Computed values

formula & space group & functional & result \\
\hline
CuDyTl$_{2}$Se$_{3}$ & #160 & r2SCAN & unit cell volume (hexagonal axes, Z = 3) 562.2 Å³ \\
Ag$_{3}$Ni$_{2}$Co$_{3}$ & #65 & PET-OMat-S (machine-learned potential) & unit cell volume 215.2 Å³; number of formula units Z 2; volume per atom 13.45 Å³ \\
Ti3SbGa2N2 & P3m1 & r2SCAN & unit-cell volume 124.9 Å³; number of atoms in the cell 8; volume per atom 15.61 Å³ \\
AgLaMgCa & #99 & r2SCAN+SOC & unit cell volume 115.0 Å³; number of formula units Z 1 \\
LiSrPuCl6 & P-31c & r2SCAN+rVV10 & cell volume V 493.6 Å³; number of atoms in the cell 18; volume per atom 27.42 Å³ \\
AlGaFe$_{3}$Mo & #129 & r2SCAN & unit cell volume 309.6 Å³; number of atoms in the cell 24 \\
Y2AuSn & P21/m & r2SCAN & conventional cell volume 208.2 Å³; number of atoms in the cell 8 \\
Sn$_{2}$MoZrS$_{8}$ & #12 & r2SCAN & unit-cell volume (Z = 2) 559.4 Å³; volume per atom 23.31 Å³ \\
rock-salt magnesium sulfide & #225 & HSE06 & volume of the conventional unit cell 140.3 Å³; number of atoms in the cell 8 \\
V$_{3}$NbTa & #8 & HSE06 & volume of the conventional unit cell 151.5 Å³; number of formula units Z 2 \\
Zn$_{3}$Ru$_{2}$Y & #191 & HSE06 & volume of the unit cell 99.18 Å³; number of atoms in the cell 6; volume per atom 16.53 Å³ \\
Mg$_{5}$Hf & #65 & PBEsol & volume of the conventional unit cell (Z = 2) 260.3 Å³ \\
NbC$_{8}$ & #191 & LDA & volume of the conventional unit cell 80.10 Å³; number of formula units Z 1 \\
In$_{3}$PmNd$_{2}$Te$_{6}$ & #12 & r2SCAN+rVV10 & unit cell volume (Z = 2) 833.3 Å³; volume per atom 34.72 Å³ \\
ZrRb$_{2}$ClBr$_{5}$ & #107 & optB88-vdW & cell volume (Z = 2) 591.1 Å³ \\
KLi2AsS4 & I-42m & LDA & cell volume V (16 atoms) 330.8 Å³ \\
LaFeGe3 & I4mm & PET-OMat-S (machine-learned potential) & conventional cell volume (Z = 2) 191.3 Å³ \\
Nb$_{2}$SSe$_{3}$ & #156 & PBE+D3(BJ) & unit-cell volume 123.4 Å³; number of formula units Z 1 \\
MoHfLiNaO$_{6}$ & #146 & PBEsol & cell volume (hexagonal axes) 343.5 Å³; number of formula units Z 3; volume per atom 11.45 Å³ \\
RhSiAsP & P21 & r2SCAN & volume of the unit cell 537.6 Å³; number of atoms in the cell 32 \\
Cu$_{2}$IrTi$_{3}$ & #65 & r2SCAN & volume of the conventional unit cell 173.4 Å³; number of formula units Z 2 \\
simple cubic germanium & - & SevenNet-l3i5 (machine-learned potential) & volume of the conventional unit cell 19.48 Å³; number of atoms in the cell 1; volume per atom 19.48 Å³ \\
Ga$_{2}$Fe$_{3}$ & #166 & MACE-MPA-0 (machine-learned potential) & unit cell volume (hexagonal axes) 423.7 Å³; number of formula units Z 6 \\
Pt$_{4}$HfS$_{4}$Se$_{6}$ & #8 & MACE-MPA-0+D3(BJ) (machine-learned potential) & unit cell volume (30 atoms) 632.2 Å³; volume per atom 21.07 Å³ \\
Na2AgAsSe4 & I-4 & r2SCAN & unit cell volume 424.6 Å³; number of formula units Z 2; volume per atom 26.54 Å³ \\
cubic perovskite cesium germanium triiodide & - & PET-OMAD-S (machine-learned potential) & unit cell volume 198.3 Å³; number of formula units Z 1 \\
Rh$_{3}$IrP$_{4}$S$_{4}$ & #146 & PBEsol & unit cell volume (hexagonal axes, 36 atoms) 532.5 Å³; volume per atom 14.79 Å³ \\
CaSrK$_{5}$P$_{3}$ & #119 & PBEsol & unit cell volume (20 atoms) 633.6 Å³; volume per atom 31.68 Å³ \\
Ti2AlC MAX phase & P63/mmc & r2SCAN & unit cell volume (8 atoms) 111.1 Å³ \\
Ru2ZnB2 & Cmmm & r2SCAN & volume of the unit cell (10 atoms) 104.9 Å³ \\
Sc6Co2Ag & Immm & r2SCAN & volume of the unit cell 709.2 Å³; number of atoms in the cell 36; volume per atom 19.70 Å³ \\
TiAgS$_{2}$ & #164 & r2SCAN & volume of the unit cell (Z = 1) 70.03 Å³ \\